Calculated properties

Within r²SCAN shifted to the HSE06 gap, double perovskite La$_2$MgRhO$_6$ is found to have a n$_∞$ of 2.64, an optical dielectric constant of 6.96, a birefringence in the long-wavelength limit of 0.264, a birefringence at 589 nm of 0.569 and an energy at which direct absorption first reaches 1 per micrometre of 1.57 eV.